Simulation summary

Sc<sub>8</sub>Ge<sub>3</sub>SbTe<sub>4</sub> [R-3m], 121Sb Mössbauer spectrum
functional: r2SCAN
Sb IS vs. InSb: 1.42 mm/s
quadrupole coupling eQV_zz at the Sb site: -0.07 mm/s

ordered SrSe<sub>1.5</sub>S<sub>1.5</sub> [P1]
functional: r2SCAN
enthalpy of formation: -1.19 eV atom⁻¹

K<sub>8</sub>SrCaW<sub>4</sub>ReO<sub>20</sub>(AsO<sub>4</sub>) [P1], start: HSE06
functional: G0W0@HSE06
minimum direct G0W0 band gap (HSE06 starting point): 6.42 eV
minimum direct gap minus fundamental gap (G0W0 on HSE06): 0.00 eV

DyFeC2 [Amm2], dilute Sc solute
functional: r2SCAN
remark: it replaces Dy
enthalpy of solution at saturation: 0.54 eV
volume change: -3.9 Å³ per solute atom

Pt<sub>6</sub>B [C2/c]
functional: r2SCAN
phonon-limited resistivity at 300 K along the most conductive direction (r2SCAN): 14.40 micro-ohm cm

ordered RhSn<sub>0.25</sub>Ge<sub>0.75</sub> [Pm]
functional: r2SCAN
modulus of elasticity in shear: 49.6 GPa
elastic modulus (E): 134 GPa
transverse contraction ratio: 0.35
ρ: 9.66 g/cm^3
inverse volume compressibility: 132 GPa
Ranganathan–Ostoja-Starzewski anisotropy index: 3.9

zircon-structured HfSiO<sub>4</sub>(100) covered by Ir(111)
functional: r2SCAN+rVV10
remark: this method failed a lab check: a work of adhesion's change between two substrates
separation work: 1.08 J m⁻²
work of adhesion (capped at twice the metal surface energy): 1.08 J m⁻²
contact angle: 129 °

SnGeS2 [Pmc21], holes
functional: r2SCAN+SOC
remark: The undoped crystal's own electrons and holes change the coefficient by 10 μV/K or more up to 10¹⁸ per cm³ at 900 K, and the second set's often at heavier doping and lower temperature too. Those values hang on the gap, and on giving electrons and holes the same relaxation time. r2SCAN usually makes a gap too narrow. HSE06 gives these bands a gap of 1.28 eV
Seebeck coefficient at 300 K and a carrier concentration of 1e+18 cm⁻³: 428 uV/K
Seebeck coefficient at 300 K and a carrier concentration of 1e+19 cm⁻³: 237 uV/K
Seebeck coefficient at 300 K and a carrier concentration of 1e+20 cm⁻³: 105 uV/K
Seebeck coefficient at 300 K and a carrier concentration of 1e+21 cm⁻³: 61 uV/K

Sn<sub>3</sub>Si<sub>2</sub>Ge<sub>2</sub>C<sub>3</sub> [Cm]
functional: LDA
density of states within about 0.4 eV of the Fermi energy: 0.172 states/eV per atom

Rb2Bi2USe6 [C2/m]
functional: r2SCAN+rVV10
distance to the convex hull: 0.0 meV per atom
cohesive energy (E<sub>coh</sub>): 3.72 eV atom⁻¹
ρ: 5.80 g/cm^3
formation enthalpy with spin-orbit coupling: -1.032 eV atom⁻¹

Rb5Ti2F12 [P1]
functional: r2SCAN+U
saturation magnetization: 0.032 T

PdSe [P4<sub>2</sub>/m]
functional: r2SCAN
Pd–Se nearest-neighbor distance: 2.44 angstrom

KBaSrO<sub>6</sub>I [R3]
functional: r2SCAN
bulk elastic modulus: 47 GPa

Pr2Be2GeO7 [P-421m]
functional: r2SCAN
largest linear electro-optic coefficient: 0.19 pm/V
maximum n³r: 1.38 pm/V
largest n³r divided by the dielectric constant along the field: 0.14 pm/V

NaLi<sub>2</sub>CeSb<sub>2</sub> [P-3m1]
functional: r2SCAN
hole effective mass in the ab plane: 28 m_e
effective hole mass along the crystallographic c axis: 5.1 m_e

CsLi<sub>2</sub>SbS<sub>4</sub> [I-42m]
functional: r2SCAN+rVV10
5p-projected electron count per Cs site in the occupied bands: 6.0
centroid of the occupied Cs 5p PDOS (E<sub>VBM</sub> = 0): -6.47 eV
5s-projected electron count per Sb site in the occupied bands: 1.3
centroid of the occupied Sb 5s PDOS (E<sub>VBM</sub> = 0): -10.23 eV
5p-projected electron count per Sb site in the occupied bands: 2.5
3p-projected electron count per S site in the occupied bands: 4.9